Computed values

monoclinic Na2As7Te12 (C2/m, no. 12) | DFT (r2SCAN) | total spin moment: 0.00 μB per formula unit
orthorhombic CaCs2Cl4 (Pbam, no. 55) | DFT (r2SCAN) | net moment: 0.00 μB/formula unit